[r2SCAN] ZrSnF6 (space group R-3): net magnetic moment μ = 0.00 Bohr magnetons per atom
[PBEsol] CoAl (space group P4/mmm), cell parameters taken from TaAl: net magnetic moment μ = 0.45 Bohr magnetons per atom
[optB86b-vdW] CuHg2Cl2 (space group P-4m2): net magnetic moment μ = 0.07 Bohr magnetons per atom
[PBE] NbCo2Al (space group P4/mmm), cell parameters taken from NbRu2Al: net magnetic moment μ = 0.53 Bohr magnetons per atom [experimental value: unstrained NbCo2Al (L2_1, Fm-3m): saturation moment per atom = 0.338 μB]
[r2SCAN] YMn2H6 (space group F-43m): net magnetic moment μ = 0.00 Bohr magnetons per atom
[PBEsol] AgTeS (space group P2_13): net magnetic moment μ = 0.00 Bohr magnetons per atom
[r2SCAN+rVV10] Rb2CuMoCl6 (space group P-6m2): net magnetic moment μ = 0.00 Bohr magnetons per atom
[PBE] SiP2S6 (space group R3): net magnetic moment μ = 0.00 Bohr magnetons per atom
[r2SCAN] ZrNb3C4 (space group P-3m1): net magnetic moment μ = 0.00 Bohr magnetons per atom
[optB86b-vdW] ordered Cd0.5Zn0.5Se (space group R3m): net magnetic moment μ = 0.00 Bohr magnetons per atom
[r2SCAN] LaRh4Be4 (space group P4_2/n): net magnetic moment μ = 0.00 Bohr magnetons per atom
[r2SCAN] YTi2C2 (space group P-3m1): net magnetic moment μ = 0.00 Bohr magnetons per atom
[HSE06] ZnCN2 (space group R-3m): net magnetic moment μ = 0.00 Bohr magnetons per atom
[r2SCAN] CaRhSi (space group P2_1/c): net magnetic moment μ = 0.00 Bohr magnetons per atom
[HSE06] Hg2SnSe4 (space group P-42m): net magnetic moment μ = 0.00 Bohr magnetons per atom
[r2SCAN] YbNi4P2 (space group P4_2/mnm): net magnetic moment μ = 0.00 Bohr magnetons per atom